The (130) facet of yttrium germanide YGe2 (Cmcm) was studied in r2SCAN meta-GGA, where its work function Φ equals 3.80 eV.
Within r2SCAN meta-GGA, Ag6AuZn5 intermetallic (Immm) is found to have a 400–700 nm absorption cross section per volume of a sphere in water in the small-particle limit of 20 μm²/μm³ and a 700–1350 nm absorption cross section per volume of a sphere in water in the small-particle limit of 0.87 μm²/μm³.
Y4MgGa3 intermetallic (P4/mmm) was studied in r2SCAN meta-GGA, where its average volume per atom equals 23.6 Å^3/atom.
Within r²SCAN+rVV10, the calcium copper antimonide Ca4Cu3Sb8 (P-4m2) is found to have an average volume per atom of 24.9 Å^3/atom.
Sr2MnAlS5 (P1) was studied in r2SCAN meta-GGA, where its ⟨q_Bader⟩(Sr) equals 1.55 e, its ⟨q_Bader⟩(Mn) equals 1.34 e, its ⟨q_Bader⟩(Al) equals 2.34 e and its ⟨q_Bader⟩(S) equals -1.36 e.
Within r²SCAN+rVV10, CrSiSe3 (R-3) (at 300 K) is found to have a frequency at 50% cumulative lattice thermal conductivity for 100 nm grains of 66 cm^-1 and a frequency at 90% cumulative lattice thermal conductivity for 100 nm grains of 118 cm^-1.
BaCoAtO6 (P312) was studied in r²SCAN+U, where its electric field gradient (EFG) V_zz at barium nuclei equals -16.9 ×10²¹ V/m², its quadrupole asymmetry parameter for barium equals 0.00, its magnitude of C_Q(Ba) equals 96.2 MHz, its highest ν_NQR(Ba) equals 48.1 MHz, its electric field gradient (EFG) V_zz at cobalt nuclei equals 1.56 ×10²¹ V/m² and its quadrupole asymmetry parameter for cobalt equals 0.00.
C12H16CoN2O8 (Imm2) was studied in r²SCAN+rVV10, where its shortest H–O distance equals 0.98 Å, its shortest H–C distance equals 1.08 Å, its shortest C–O distance equals 1.26 Å, its shortest N–C distance equals 1.34 Å, its nearest-neighbour C–C distance equals 1.39 Å and its shortest Co–O distance equals 2.05 Å.
Within r²SCAN with hybrid band edges, a film of B0.9Ti0.1O1.55 on InGaAs2 (remark: a learned potential made the glass; this method failed its lab check) is found to have a CBO (barrier for electrons) of 3.968 eV and a VBO (barrier for holes) of 4.183 eV.
Within r²SCAN shifted to the HSE06 gap, the magnesium scandium uranium nitride Mg3Sc2UN6 (C2/m) is found to have a theoretical onset–gap separation (E_onset − E_gap) of 0.18 eV, an optical absorption edge at 10 μm⁻¹ (direct transitions only) of 3.72 eV, a direct-transition absorption coefficient α(589 nm) of 0.00 per μm and an ideal PCE at 0.5 μm absorber thickness (direct transitions only) of 5.7 %.
Within HSE06 hybrid DFT, NbIr2Al5 intermetallic (I4/mmm) (using the NbNi2Al5 cell parameters) is found to have a B_0 of 229 GPa.
Within r2SCAN meta-GGA, TiIrAl intermetallic (P-62m) is found to have a Ti 3d partial density of states at the Fermi level per eV per Ti atom of 0.30, an Ir 5d partial density of states at the Fermi level per eV per Ir atom of 0.084 and an Al 3p partial density of states at the Fermi level per eV per Al atom of 0.11.
Within r²SCAN shifted to the HSE06 gap + spin-orbit coupling, the sodium lead protactinium oxide Na2PbPa2O7 (Imm2) is found to have a refractive index for 589 nm light polarised parallel to the a-axis of 1.99, a n (E ∥ b, λ = 589 nm) of 2.05 and a refractive index n_c at 589 nm of 2.03.
the hafnium iron germanide HfFeGe (Pnma) was studied in r2SCAN meta-GGA, where its Hf 5d partial density of states at the Fermi level per eV per Hf atom equals 0.34, its Fe 3d partial density of states at the Fermi level per eV per Fe atom equals 0.36, its Ge 4s partial density of states at the Fermi level per eV per Ge atom equals 0.004 and its Ge 4p partial density of states at the Fermi level per eV per Ge atom equals 0.068.
CrNiIr2 (I4/mmm) was studied in r²SCAN + spin-orbit coupling, where its magnetocrystalline anisotropy constant equals -1.95 MJ/m³, its magnetocrystalline anisotropy (MCA) equals -0.32 meV per magnetic atom and its spin magnetisation equals 0.11 T.
zircon-type PrCrO4 was studied in r²SCAN+U, where its electron effective mass m* equals 4.40 m₀.
LaNiPtAl5 intermetallic (Imm2) was studied in r2SCAN meta-GGA, where its free-carrier plasma energy without interband screening equals 4.85 eV, its lowest bare plasma energy over all polarisations equals 4.35 eV, its lowest bulk plasmon energy equals 14.89 eV, its solar absorptance at zero transmittance equals 42 %, its visible transmittance T_vis at a film thickness of 10 nm equals 20 % and its width of the energy range where the principal components of Re ε differ in sign equals 0.00 eV.
PdSn2 (Fm-3m) was studied in DFT (PBEsol), where its lowest q = 0 optical phonon frequency ν_opt (minus sign if imaginary) equals 130.2 cm^-1.
Within revTPSS, the copper zinc phosphide Cu17ZnP9 (I-4m2) is found to have a ρ of 6.58 g/cm³ and a density of states at the Fermi level of 0.38 per eV per atom.
Ag2HgGeSeS3 (Cm) was studied in HSE06 hybrid DFT, where its theoretical smallest direct band-gap energy E_g,dir equals 1.04 eV, its theoretical E_g (with SOC) equals 1.03 eV and its theoretical SOC-corrected minimum direct gap equals 1.03 eV.
Within HSE06 + spin-orbit coupling, negative charge carriers (e⁻) in magnesium zinc oxide Mg5ZnO6 (C2/m) is found to have a highest power factor normalised by the relaxation time at room temperature of 2.4 ×10¹⁰ W/(m K² s), a highest power factor normalised by the relaxation time at 600 K of 6.8 ×10¹⁰ W/(m K² s) and a highest power factor normalised by the relaxation time at 900 K of 12 ×10¹⁰ W/(m K² s).
The (0001) surface of Sc2Co3Ir (R-3m) (ending in Sc over Ir) was studied in r2SCAN meta-GGA, where its work function Φ equals 3.60 eV.
the scandium indium sulfide ScInS2 (P6_3/mmc) was studied in r2SCAN meta-GGA, where its elastic constant C11 equals 95.8 GPa, its elastic constant C12 equals 29.2 GPa, its elastic constant C13 equals 27.3 GPa, its elastic constant C33 equals 110 GPa and its elastic constant C44 equals 24.6 GPa.
the silver zinc palladium oxide Ag4ZnPd3O8 (C2/m) was studied in r2SCAN meta-GGA, where its 2p orbital population per O atom (occupied states) equals 5.0 and its E_F-referenced center of mass of the occupied O 2p partial DOS equals -5.02 eV.
BAl3Sb4 (R3m) was studied in DFT (PBEsol) (remark: without LO-TO splitting), where its top zone-centre optical mode equals 543 cm^-1.
Within r²SCAN+rVV10, Ni(001) on V-ended V3Si(111) (A15 structure) (remark: this method failed its lab check) is found to have an interfacial work of separation of 4.79 J m-2, a work of adhesion (limited to the metal's work of cohesion) of 4.79 J m-2 and a Young–Dupré contact angle of 50 deg.
Hf3MnRh2 intermetallic (P4/mmm) was studied in r2SCAN meta-GGA (remark: metallic, and in good metals electrons carry most of the heat), where its Pugh ratio (K/G) equals 2.65, its longitudinal sound velocity equals 4.59 km s⁻¹, its transverse speed of sound equals 2.30 km s⁻¹, its v_m equals 2.58 km s⁻¹, its characteristic Debye temperature Θ equals 301 K and its amorphous limit of the lattice thermal conductivity equals 0.79 W/m-K.
Ba2Ru4As3P (Amm2) was studied in HSE06 hybrid DFT, where its ΔE_f equals -0.93 eV/atom.
the cesium palladium mercury bromide Cs2PdHgBr6 (I4/mmm) was studied in GLLB-SC, where its theoretical band gap equals 2.67 eV.
Within r2SCAN meta-GGA, the manganese rhodium arsenide MnRhAs2 (P-3m1) is found to have a Mn 3d partial density of states at the Fermi level per eV per Mn atom of 0.23, a Rh 4d partial density of states at the Fermi level per eV per Rh atom of 0.32, an As 4s partial density of states at the Fermi level per eV per As atom of 0.040 and an As 4p partial density of states at the Fermi level per eV per As atom of 0.34.
Pb2SeTe (Pmm2) (uniaxial strain ε = +1.6% along [010]) was studied in HISS, where its lowest q = 0 optical phonon frequency ν_opt (minus sign if imaginary) equals -57.62 cm^-1.
the barium yttrium neptunium oxide Ba2YNpO6 (C2/m) was studied in r2SCAN meta-GGA, where its theoretical band gap equals 1.09 eV.